1. TaKOBr4 in C2: r²SCAN+rVV10 layer thickness between outermost atomic planes 3.62 angstrom, relaxation strain of the exfoliated layer 0.0 %, interlayer distance in the bulk crystal 6.35 angstrom, d_min (interlayer, atom to atom) 3.79 angstrom
2. NiPdS4 in C2/c: r²SCAN+rVV10 layer thickness between outermost atomic planes 1.38 angstrom, interlayer distance in the bulk crystal 3.63 angstrom, d_min (interlayer, atom to atom) 3.18 angstrom
3. NbTi2S6 in C2/m: r²SCAN+rVV10 layer thickness between outermost atomic planes 2.96 angstrom, relaxation strain of the exfoliated layer 0.0 %, interlayer distance in the bulk crystal 5.97 angstrom, d_min (interlayer, atom to atom) 3.59 angstrom